Simulation summary

formula & symmetry & method & volume [Å³ per atom] \\
\hline
Al2VSe2S2 & P-3m1 & r2SCAN+rVV10 & 21.4 \\